First-principles data

formula & symmetry & case & functional & remark & result \\
\hline
Mg$_2$Rb$_2$SnTe$_4$ & #12 & - & DFT-PBEsol & - & average volume per atom 35 A^3/atom \\
Ge$_2$HgO$_7$Si$_2$ & #2 & - & DFT-HSE06 & - & magnetic moment per atom 0.0 μ_B/atom \\
hexagonal O$_2$SY$_2$ & #164 & free holes & r2SCAN with spin–orbit coupling & - & S at carrier concentration 1e+18 cm⁻³ and T = 300 K 597 μV K⁻¹; S at carrier concentration 1e+19 cm⁻³ and T = 300 K 400 μV K⁻¹; S at carrier concentration 1e+20 cm⁻³ and T = 300 K 217 μV K⁻¹; S at carrier concentration 1e+21 cm⁻³ and T = 300 K 70 μV K⁻¹ \\
CuO$_4$Ru & #30 & - & DFT-r2SCAN & - & highest magnetic moment on any atom 1.03 μB; magnetization 0.00 T; spin polarization ratio at the Fermi energy (absolute value) 0.00 % \\
BiO$_8$Pt$_3$ & #186 & at 600 K & DFT-r2SCAN & metallic, and in good metals electrons carry most of the heat; the lattice part leaves out scattering by electrons, so may be too high & lattice thermal conductivity κ$_L$ of an individual 100 nm crystallite along the a axis 6.2 W/m-K; lattice thermal conductivity along the b axis within a single 100 nm grain 6.2 W/m-K; intragrain lattice thermal conductivity along c for a grain size of 100 nm 1.5 W/m-K \\
MgMnMo$_2$O$_8$ & #2 & 2 + 2 superlattice & SCAN & not the ground state & theoretical bandgap 0.9 eV \\
Li$_6$O$_6$Tc & #2 & - & DFT-r2SCAN & - & ΔE$_f$ -1.9 eV/atom \\
Cl6CsInKLu & #146 & - & PET-MAD-S 1.6 (machine-learned potential) & - & lowest q = 0 optical phonon frequency ν$_{opt}$ (minus sign if imaginary) 34.56 cm^-1 \\
C$_7$H$_4$O$_6$Ru & #14 & - & r2SCAN+rVV10 & - & occupation n_4d per Ru atom 7.0; band center ε_4d − E$_{VBM}$ of occupied Ru states -2.74 eV; occupation n_1s per H atom 0.6; band center ε_1s − E$_{VBM}$ of occupied H states -6.22 eV; occupation n_2p per C atom 2.4; band center ε_2p − E$_{VBM}$ of occupied C states -5.44 eV \\
KGaSi & P-6m2 & - & GAM & doubtful & m$_e$* 0.34 mₑ \\
amorphous B$_2$O$_3$-ZnO-SiO$_2$ (36.5 mol% SiO$_2$ and 25.8 mol% B$_2$O$_3$, balance ZnO) & - & - & DFT-r2SCAN & a learned potential made the glass & total dielectric constant (electronic + ionic) 6.076 \\
amorphous HfO$_2$-ZrO$_2$-MgO (16 mol% ZrO$_2$ and 15 mol% MgO, balance HfO$_2$) & - & - & r2SCAN with HSE06's shift & a learned potential made the glass & theoretical E$_{Tauc}$ 5.402 eV; n at 633 nm 2.082 \\